Computed values

With PBEsol, from the optical spectrum, we obtain for GaIn2Na (P4/mmm) (wavelength: 633, thickness: 10) a Drude plasma frequency of 8.81 eV. With r2SCAN, from the optical spectrum, we obtain for Ti15Co3N11 (P4/mmm) a Drude plasma frequency of 4.57 eV. With r2SCAN, from the optical spectrum, we obtain for Co3GeSi5 (Cmce) a Drude plasma frequency of 4.47 eV. With r2SCAN+rVV10, from the optical spectrum, we obtain for In4Ni2Dy5 (Pbam) a Drude plasma frequency of 2.90 eV. In experiments on Ni2Si (Pnma), the plasma energy is 2.4 eV (optical). Calculations on θ-dinickel silicide with r2SCAN, from the optical spectrum yield a Drude plasma frequency of 5.66 eV.